Calculated properties

At the r²SCAN+rVV10 level, RbAuTe (Pmma) (at 300 K) shows a lattice thermal conductivity of 0.63 W/mK, a phonon thermal conductivity of the isotopically pure crystal of 0.63 W/mK, a phonon thermal conductivity for a grain size of 100 nm of 0.52 W/mK, a thermal diffusivity of the lattice of 0.55 mm²/s, an isochoric heat capacity per unit volume of 1.15 MJ/(m³ K) and an anharmonic phonon linewidth as a percentage of phonon frequency (weighted by heat capacity) of 4.9. At the r²SCAN+U level, BiCrSnO6 (P42nm) (at 600 K) shows a lattice thermal conductivity of 8.9 W/mK, a phonon thermal conductivity of the isotopically pure crystal of 9.0 W/mK, a phonon thermal conductivity for a grain size of 100 nm of 5.8 W/mK, a thermal diffusivity of the lattice of 2.8 mm²/s, an isochoric heat capacity per unit volume of 3.21 MJ/(m³ K) and an anharmonic phonon linewidth as a percentage of phonon frequency (weighted by heat capacity) of 2.0. According to r²SCAN+rVV10, rhombohedral AlAs₂In (R3m) (calculated at 600 K) has a lattice thermal conductivity of 11 W/mK, a phonon thermal conductivity of the isotopically pure crystal of 11 W/mK, a phonon thermal conductivity for a grain size of 100 nm of 5.9 W/mK, a thermal diffusivity of the lattice of 6.6 mm²/s, an isochoric heat capacity per unit volume of 1.60 MJ/(m³ K) and an anharmonic phonon linewidth as a percentage of phonon frequency (weighted by heat capacity) of 1.3. According to r²SCAN+U, monoclinic MnO₄Ta (C2/m) (calculated at 300 K) has a lattice thermal conductivity of 7.6 W/mK, a phonon thermal conductivity of the isotopically pure crystal of 7.6 W/mK, a phonon thermal conductivity for a grain size of 100 nm of 4.8 W/mK, a thermal diffusivity of the lattice of 3.1 mm²/s, an isochoric heat capacity per unit volume of 2.44 MJ/(m³ K) and an anharmonic phonon linewidth as a percentage of phonon frequency (weighted by heat capacity) of 2.7.